Compound	Symmetry	Case	Method	Remark	Result
BN(110) (zinc blende type)–CuPd(110) interface	-	-	r2SCAN+rVV10	this method failed its lab check	work of separation 1.54 J/m²; work of adhesion (at most twice the metal's surface energy) 1.54 J/m²; contact angle 102 degrees
YbNaFr2F6	No. 225	-	r2SCAN	-	volume 18.8 Å³/atom
Mg2Ag2SeO6(13-1) surface	No. 12	O termination above 2 O	r2SCAN	-	tensile surface stress averaged over directions 0.5 N/m
SnTaS2	R-3m	-	r2SCAN+rVV10	-	magnetic moment 0.00 μB/atom
C20H8S2	No. 14	-	r2SCAN+rVV10 shifted to the HSE06 gap	-	calculated onset above band gap 0.00 eV; onset of direct absorption at 10 per μm 2.44 eV; direct absorption at 589 nm 0.00 per μm; efficiency of an ideal solar cell 0.5 μm thick by direct absorption 13.7 %
orthorhombic SiS2	-	-	HSE06+D3	-	onset of strong absorption (10 per μm) 5.295 eV; reflectance at 589 nm 11.52 %; refractive index at 589 nm 2.028; extinction coefficient at 589 nm 0.000; refractive index at 193 nm 2.967; extinction coefficient at 193 nm 0.425
CoMn(310) surface	No. 221	-	r2SCAN	-	work function 3.97 eV
ZnCo5Ti2B2	No. 127	-	r2SCAN	-	electrons per atom (filled shells, Ti 3d) 2.9; band centre from the Fermi level (filled shells, Ti 3d) -2.72 eV; electrons per atom (filled shells, Co 3d) 7.9; band centre from the Fermi level (filled shells, Co 3d) -2.47 eV; electrons per atom (filled shells, Zn 3d) 9.9; band centre from the Fermi level (filled shells, Zn 3d) -7.38 eV